DFT results

1. monoclinic Y6As2P3S (C2/m): r2SCAN mean atoms-in-molecules (AIM) charge on Y 1.84 e, mean atoms-in-molecules (AIM) charge on As -1.85 e, mean atoms-in-molecules (AIM) charge on P -1.93 e, mean atoms-in-molecules (AIM) charge on S -1.54 e
2. triclinic ZnCoP2O7 (P-1): r2SCAN+U mean atoms-in-molecules (AIM) charge on Zn 1.45 e, mean atoms-in-molecules (AIM) charge on Co 1.50 e, mean atoms-in-molecules (AIM) charge on P 3.88 e, mean atoms-in-molecules (AIM) charge on O -1.53 e
3. TlSrCuCl4 (P21/m): r2SCAN+rVV10 mean atoms-in-molecules (AIM) charge on Tl 0.77 e, mean atoms-in-molecules (AIM) charge on Sr 1.62 e, mean atoms-in-molecules (AIM) charge on Cu 0.60 e, mean atoms-in-molecules (AIM) charge on Cl -0.75 e
4. Na3Cr3SnS8 (R-3m): r2SCAN mean atoms-in-molecules (AIM) charge on Na 0.86 e, mean atoms-in-molecules (AIM) charge on Cr 1.44 e, mean atoms-in-molecules (AIM) charge on Sn 1.69 e, mean atoms-in-molecules (AIM) charge on S -1.07 e
5. orthorhombic Ca3Ir (Cmcm): r2SCAN+rVV10 mean atoms-in-molecules (AIM) charge on Ca 1.08 e, mean atoms-in-molecules (AIM) charge on Ir -3.23 e
6. triclinic V4O5F7 (P1): r2SCAN+U mean atoms-in-molecules (AIM) charge on V 2.34 e, mean atoms-in-molecules (AIM) charge on O -0.88 e, mean atoms-in-molecules (AIM) charge on F -0.71 e
7. cubic La2AgZn (Fm-3m): r2SCAN mean atoms-in-molecules (AIM) charge on La 1.24 e, mean atoms-in-molecules (AIM) charge on Ag -1.32 e, mean atoms-in-molecules (AIM) charge on Zn -1.16 e
8. tetragonal Ca2AgGa6Sn (P-4m2): r2SCAN mean atoms-in-molecules (AIM) charge on Ca 1.41 e, mean atoms-in-molecules (AIM) charge on Ag -0.49 e, mean atoms-in-molecules (AIM) charge on Ga -0.36 e, mean atoms-in-molecules (AIM) charge on Sn -0.15 e
9. orthorhombic CsRaP (Pnma): r2SCAN+rVV10 mean atoms-in-molecules (AIM) charge on Cs 0.64 e, mean atoms-in-molecules (AIM) charge on Ra 1.27 e, mean atoms-in-molecules (AIM) charge on P -1.92 e
10. Ba2Au6SnSb (C2/m): r2SCAN mean atoms-in-molecules (AIM) charge on Ba 1.41 e, mean atoms-in-molecules (AIM) charge on Au -0.57 e, mean atoms-in-molecules (AIM) charge on Sn 0.48 e, mean atoms-in-molecules (AIM) charge on Sb 0.11 e
11. monoclinic C14H14BrNO5 (P2_1): r2SCAN+rVV10 mean atoms-in-molecules (AIM) charge on C 0.22 e, mean atoms-in-molecules (AIM) charge on H 0.08 e, mean atoms-in-molecules (AIM) charge on O -0.91 e, mean atoms-in-molecules (AIM) charge on N 0.44 e, mean atoms-in-molecules (AIM) charge on Br -0.11 e
12. orthorhombic La3Cu4Sn2Ge2 (Immm): r2SCAN mean atoms-in-molecules (AIM) charge on La 1.46 e, mean atoms-in-molecules (AIM) charge on Cu -0.31 e, mean atoms-in-molecules (AIM) charge on Sn -0.58 e, mean atoms-in-molecules (AIM) charge on Ge -0.99 e